We ran r2SCAN on tetragonal LaAu₂ZnGe (I4̄m2) and found that its real part of the relative permittivity at 633 nm is -6.2 and its ε2 at 633 nm is 22.
When tetragonal AuCu₅Sn₂ (I4/mmm) is calculated with PBEsol, the average volume per atom is 14.7 Å^3/atom.
When orthorhombic Be₅ZnAs₂Se₃ (Imm2) is calculated with TASK, the TASK-calculated energy separation between the lowest direct gap and the fundamental gap is 0.22 eV.
We ran r2SCAN on trigonal Hf₂N₂S (P3̄m1) (calculated at 300 K) and found that its frequency at which the normalised accumulated lattice thermal conductivity for 100 nm crystallites reaches 50% is 114 cm⁻¹ and its frequency at which the normalised accumulated lattice thermal conductivity for 100 nm crystallites reaches 90% is 242 cm⁻¹.
When Mn5FeO12 (C2/m) is calculated with r2SCAN+U+rVV10, the Curie point temperature is 77 K, the T_MFA is 135 K, the ΘCW is 122 K, the energy span of the magnon dispersion is 41 meV, the spin-wave stiffness constant D is 25 meV Å² and the A_exch is 0.90 pJ/m.
We ran r2SCAN on monoclinic ordered Ga₀.₂₅Al₀.₇₅N (Cm) and found that its slope of the VB edge energy vs. temperature at T = 300 K in a fixed cell is 0.18 meV/K, its zero-point renormalization of the valence band maximum at fixed lattice parameters is 177 meV and its electron–phonon renormalisation of the valence band maximum at 300 K with fixed lattice parameters is 205 meV.
When monoclinic Ba₃Al₂Bi₄ (C2/c) is calculated with r2SCAN+rVV10, the average volume per atom is 37.8 Å^3/atom.
When hexagonal Sc₃Mg₃PdPt₂ (P6̄2m) is calculated with r2SCAN, the hyperbolic bandwidth is 0.00 eV and the absorptive part ε2 of the interband dielectric function averaged from 800 to 2500 nm is 42.